Crystal & Method & Free path beyond which half of the heat is carried at 300 K by the Boltzmann equation in r2SCAN+U [nm] & Share of the heat-carrying phonons' scattering that is by four-phonon collisions at 300 K by the Boltzmann equation in r2SCAN+U [%] \\
\hline
usovite-type Ba₂CaCuV₂F₁₄ & r2SCAN+U & 12.9 & 10.9 \\